DFT results

compound  symmetry  theory  E_above_hull [meV atom⁻¹]  cohesive energy [eV per atom]  DOS at E$_F$ [per eV per atom]  γ$_{band}$ [mJ/(mol K²)]  density [g/cm3]  DFT+SOC formation energy [eV per atom]
Ca6Ag2AuN  P21/c, no. 14  r²SCAN  60  3.17  0.30  7.1  4.14  -0.529
PtAlO$_2$  R$\bar{3}$m, #166  r²SCAN  0.0  5.94  0.12  1.16  10.17  -2.198